Formula; Space group; System; Method; Remark; Cleavage energy [J m-2]
SnZrS2Te2; Pm; sheet, 3 layers thick; rVV10; doubtful; 0.4